Calculations on Co1 Ga1 Ge1 (Pnma) with r²SCAN yield a D(EF) of 0.61 per eV per atom. With r²SCAN+rVV10, we obtain for As3 Bi1 (R-3m) a D(EF) of 0.12 per eV per atom.